Computed values

When Ge2Ga2Te5 in P-3m1 (+2.4% biaxial strain in the (0001) plane) is calculated with rev-vdW-DF2 (remark: doubtful), the unit-cell edge length c is 16.07 Å, the minimum distance from Te to its nearest neighbors is 2.782 Å, the first-shell Te bond distance (max.) is 3.111 Å and the ε$_{zz}$ (z normal to the (0001) plane) is -3.316 %.
We ran r2SCAN on monoclinic NaPdO$_{2}$ in C2/m and found that its maximum on-site magnetic moment is 0.52 μB, its J$_{s}$ is 0.00 T and its energy by which FM order is favored over the best competing order is -3 meV per magnetic atom.